First-principles data

LaPtAl in P-62m / r2SCAN meta-GGA / N(E$_F$): 0.65 per eV per atom
Zr$_6$InGa in Pm$\bar{3}$, #200 / r2SCAN meta-GGA / N(E$_F$): 1.07 per eV per atom
PbFe$_2$PaO$_8$ in I$\bar{4}$m2, #119 / r2SCAN+U / N(E$_F$): 0.37 per eV per atom
Ti$_5$Sb in P$\bar{6}$2m, #189 / r2SCAN meta-GGA / N(E$_F$): 1.00 per eV per atom
HfTaB4 in P6/mmm / r2SCAN meta-GGA / N(E$_F$): 0.20 per eV per atom
Mg$_4$InSn$_4$ in I4/m, #87 / r2SCAN meta-GGA / N(E$_F$): 0.45 per eV per atom
CaMg3Cu in Cmmm / r2SCAN meta-GGA / N(E$_F$): 0.45 per eV per atom
Ga$_6$Al$_7$ in C2/m, #12 / r2SCAN meta-GGA / N(E$_F$): 0.39 per eV per atom
CsMo$_3$Se$_3$ in P6$_3$/m, #176 / r2SCAN+rVV10 / N(E$_F$): 0.009 per eV per atom
BaAlBi$_2$ in P4/nmm, #129 / r2SCAN+rVV10 / N(E$_F$): 0.41 per eV per atom
Sc$_3$InS in Pm$\bar{3}$m, #221 / r2SCAN meta-GGA / N(E$_F$): 0.49 per eV per atom
Ca$_4$Ni$_3$In$_{16}$ in P4/mmm, #123 / r2SCAN meta-GGA / N(E$_F$): 0.38 per eV per atom
Mg$_3$Pd$_2$In in P4/mmm, #123 / r2SCAN meta-GGA / N(E$_F$): 0.33 per eV per atom
Sr3Pd2Au3 in Cmcm / r2SCAN meta-GGA / N(E$_F$): 0.33 per eV per atom
Mn$_2$PdTe$_6$ in P$\bar{3}$1m, #162 / r2SCAN+rVV10 / N(E$_F$): 0.39 per eV per atom
SrAuAs in P6$_3$/mmc, #194 / r2SCAN meta-GGA / N(E$_F$): 0.033 per eV per atom
Ba$_2$AgAl$_4$Ge$_3$ in P$\bar{4}$m2, #115 / r2SCAN meta-GGA / N(E$_F$): 0.29 per eV per atom
LaMg$_2$Ga in Cmcm, #63 / r2SCAN meta-GGA / N(E$_F$): 0.26 per eV per atom
TiFe$_5$ in Cmmm, #65 / r2SCAN meta-GGA / N(E$_F$): 0.65 per eV per atom
Y2CuZn in P4/mmm / r2SCAN meta-GGA / N(E$_F$): 0.70 per eV per atom
Nb2As in Pmma / r2SCAN meta-GGA / N(E$_F$): 0.43 per eV per atom
ScPd$_2$Al$_4$ in Pnma, #62 / r2SCAN meta-GGA / N(E$_F$): 0.40 per eV per atom
Ba$_3$Zn$_2$Al$_2$ in Pbcm, #57 / r2SCAN meta-GGA / N(E$_F$): 0.67 per eV per atom
Mg$_3$Zn$_3$In$_8$ in Immm, #71 / r2SCAN meta-GGA / N(E$_F$): 0.36 per eV per atom